Calculated properties

Crystal & Space group & Case & Functional & Remark & Result \\
\hline
dimolybdenum phosphide (Mo$_2$P) & Pnnm, No. 58 & (421) surface plane & RPBE & on (421), next to Mo & DFT-RPBE N$_2$ dissociation barrier relative to the adsorbed molecule 0.61 eV; final-state energy E$_{FS}$ for N$_2$ dissociation (adjacent fragments, RPBE) -2.89 eV \\
Ga$_3$AlO$_6$ & P$\bar{1}$, No. 2 & at a temperature of 300 K & r²SCAN & - & median phonon mean free path for heat conduction 100 nm; median group velocity v$_g$ of the heat carriers 4.1 km s⁻¹; median relaxation time τ of the heat carriers 20 ps \\